First-principles data

Task: estimate the r2SCAN result for Hf₃PdAl₃Ge₂ (space group P6̄2m).
Answer: plasma frequency 2.86 eV, rms Fermi velocity 3.36 ×10⁵ m/s, resistivity times mean free path 23.7 ×10⁻¹⁶ Ω m², lowest plasma frequency 2.16 eV, highest plasma frequency 3.15 eV and resistivity times mean free path along best axis 20.0 ×10⁻¹⁶ Ω m²